formula	space group	theory	computed insulating-spin bandgap [eV]
Na3MnSc2Se6	C2/m	r²SCAN	1.64
Rb2Pu2Br7	Cmmm	r2SCAN+U	4.42
Cs2Ce4Cu4S9	C2/m	r²SCAN	1.13
Sc3I7Cl	Cm	r2SCAN+rVV10	2.22